Calculated properties

| compound | symmetry | method | average volume per atom [Å^3/atom] |
|---|---|---|---|
| Ir1 Ni3 Pt5 | P31m, No. 157 | r2SCAN | 14 |